Calculated properties

| Crystal | Space group | Case | Method | Remark | Result | lab value |
|---|---|---|---|---|---|---|
| BaCaMn4As4 | No. 6 | -1% isotropic strain within the (001) plane | PBEsol+DMFT | - | maximum PM-phase persistent d-shell moment 2.976 μB; largest instantaneous d-shell magnetic moment 3.282 μB | - |
| CaBi4O9 | No. 13 | electron carriers | r2SCAN + SOC | - | (S²σ/τ)_max at T = 300 K 5.8 ×10¹⁰ W/(m K² s); (S²σ/τ)_max at T = 600 K 13 ×10¹⁰ W/(m K² s); (S²σ/τ)_max at T = 900 K 18 ×10¹⁰ W/(m K² s) | - |
| P-3m1 La2O3(0001) on P4/nmm LaOF(101) | - | - | r2SCAN+rVV10 | - | W_sep 1.82 J/m²; shortest interatomic distance across the interface 2.31 Å; interfacial dipole shift -0.724 eV | - |
| GaNbVO6 | No. 102 | - | r2SCAN+U | - | conduction-band effective mass 3.50 m₀ | - |
| RbLuF4 | No. 11 | - | r2SCAN | - | magnetic moment per atom 0.00 μ_B/atom | - |
| C15 LaNi2 | Fd-3m | - | r2SCAN | - | color coordinate L* 79; CIELAB a* 0.00; CIELAB b* -4; C* 4 | - |
| La3MnFeS7 | No. 173 | - | HSE06 | - | computed Eg (direct) 2.33 eV | - |
| BaEuMnS3 | No. 63 | - | r2SCAN+rVV10 | - | Fermi-level DOS projected onto Ba 5d orbitals (per eV per Ba atom) 0.018; Fermi-level DOS projected onto Eu 5d orbitals (per eV per Eu atom) 0.045; Fermi-level DOS projected onto Eu 4f orbitals (per eV per Eu atom) 1.27; Fermi-level DOS projected onto Mn 3d orbitals (per eV per Mn atom) 0.057; Fermi-level DOS projected onto S 3p orbitals (per eV per S atom) 0.009 | - |
| HfSnSe3 | No. 62 | - | r2SCAN+rVV10 | - | Hf–Se nearest-neighbor distance 2.65 Å; Sn–Se nearest-neighbor distance 2.72 Å | - |
| LiTiIrSn | F-43m | on the lattice of LiHfIrSn | r2SCAN | - | lowest q = 0 optical phonon frequency ν_opt (minus sign if imaginary) 141.2 cm⁻¹; average ε∞ 18.69; direction-averaged n(0) 4.323; optical birefringence (extraordinary minus ordinary) 0.000 | - |
| KCrMo2O8 | No. 164 | - | r2SCAN+U | - | energy separation to the next valence band of the same spin 0.05 eV | - |
| Ba2Cu3F12 | No. 2 | - | r2SCAN | - | electric field gradient Vzz at Ba 2.89 ×10²¹ V/m²; asymmetry parameter of the electric field gradient at Ba 0.67; absolute value of eQV_zz/h at the barium nucleus 16.5 MHz; Ba NQR frequency ν_NQR (highest line) 8.85 MHz | - |
| Ca3AlO | No. 221 | uniaxial strain ε = -0.5% along [110] | r2SCAN | doubtful: the k-mesh, or the interpolation on it, may be too coarse; without LO-TO splitting | ω_max(Γ) 292 cm⁻¹ | - |
| Ba2SrWO6 | No. 225 | - | optB88-vdW | - | enthalpy of formation -3.17 eV/atom | - |
| Ca3Ru2O7 | Cmc21 | - | PBEsol+DMFT at 600 K, paramagnetic | - | effective mass enhancement from dynamical mean-field theory 3.51; DMFT Sommerfeld coefficient per mole of formula units 116.2 mJ/(mol K²); equal-time local moment from DMFT 1.957 μB; long-time μ_loc (DMFT) 1.46 μB; DMFT gap in the paramagnetic phase 0.0 eV | - |
| Y2MoO6(010) (C2/c) deposited on Al2O3(11-23) (R-3c) | - | - | r2SCAN+rVV10 | - | W_sep 1.52 J/m²; shortest interatomic distance across the interface 1.73 Å; interfacial dipole shift 0.182 eV | - |
| RhAlCu6 | No. 123 | - | PET-OMat-S (machine-learned potential) | - | lowest q = 0 optical phonon frequency ν_opt (minus sign if imaginary) 118.3 cm⁻¹ | - |
| Cs3CaMg2Br9 | No. 164 | - | HSE06 | - | computed energy band gap 4.74 eV | - |
| TaS3(10-1) (P21/m) deposited on CdS(11-20) (P63mc) | - | - | r2SCAN+rVV10 | - | shortest interatomic distance across the interface 3.09 Å; interfacial dipole shift -0.22 eV | - |
| CeCr(BO3)2 | No. 148 | for T = 600 K | r2SCAN+U | - | frequency at 50% cumulative lattice thermal conductivity 65 cm⁻¹; frequency at 90% cumulative lattice thermal conductivity 285 cm⁻¹ | - |
| cadmium sulphide | No. 186 | - | r2SCAN+rVV10 | - | hull distance 0.0 meV per atom; E_coh 2.99 eV/atom; density ρ 4.79 g cm⁻³ | CdS (greenockite, hexagonal, P63mc): density = 4.82 g/cm³; CdS (phase not stated): cohesive energy = 132 kcal/mol (four-coordinate structure) |
| LaY2Ag4Sn4 | No. 71 | - | r2SCAN | - | stiffness coefficient c44 37.1 GPa; stiffness coefficient c55 37.1 GPa; stiffness coefficient c66 53.3 GPa | - |
| Ga4SnSb2Se | I-42m | holes | HSE06 + SOC | - | Seebeck coefficient α for a doping density of 1e+18/cm³ at 900 K 118 μV/K; Seebeck coefficient α for a doping density of 1e+19/cm³ at 900 K 397 μV/K; Seebeck coefficient α for a doping density of 1e+20/cm³ at 900 K 229 μV/K; Seebeck coefficient α for a doping density of 1e+21/cm³ at 900 K 102 μV/K | - |
| BaAuZn2Al | No. 107 | - | r2SCAN | - | unscreened plasma frequency 4.37 eV; Fermi-surface rms average of vF 5.24 ×10⁵ m/s; ρλ 17.4 ×10⁻¹⁶ Ω m²; smallest intraband plasma frequency 4.19 eV; largest principal plasma frequency 4.46 eV; ρ0λ along the best axis 15.2 ×10⁻¹⁶ Ω m² | - |
| K3AgSe2 | R-3c | - | r2SCAN+rVV10 | - | hull distance 7 meV per atom; E_coh 2.93 eV/atom; density ρ 3.09 g cm⁻³ | - |
| RbKNaAgF6 | No. 216 | - | PBEsol+SOC | - | DOS within ~0.2 eV of EF 0.897 states/eV per atom | - |
| ZrTi3Pt4In2Sb2 | No. 5 | - | r2SCAN | - | hole effective mass (harmonic mean over directions) 0.701 m₀ | - |
| MgZn7 | No. 225 | - | r2SCAN | - | σ_abs/V for a small spherical nanoparticle in water at λ = 400–700 nm 5.6 μm²/μm³; σ_abs/V for a small spherical nanoparticle in water at λ = 700–1350 nm 0.50 μm²/μm³ | - |
| Li2PbCl4 | No. 122 | - | r2SCAN | - | electric field gradient Vzz at Cl 4.53 ×10²¹ V/m²; asymmetry parameter of the electric field gradient at Cl 0.40; absolute value of eQV_zz/h at the chlorine nucleus 8.94 MHz; Cl NQR frequency ν_NQR (highest line) 4.59 MHz | - |
| inverse spinel magnesium gallate | No. 74 | electron carriers | HSE06 + SOC | - | (S²σ/τ)_max at T = 300 K 2.2 ×10¹⁰ W/(m K² s); (S²σ/τ)_max at T = 600 K 6.2 ×10¹⁰ W/(m K² s); (S²σ/τ)_max at T = 900 K 11 ×10¹⁰ W/(m K² s) | - |
| BiNbO4 | Pnna | (121) surface | r2SCAN | - | E_surf 0.72 J/m² | - |
| Pm-3m BaSnO3(100) on Pm-3m BaZrO3(100) | - | - | r2SCAN+rVV10 | - | W_sep 3.11 J/m²; shortest interatomic distance across the interface 2.03 Å; interfacial dipole shift 1.89 eV | - |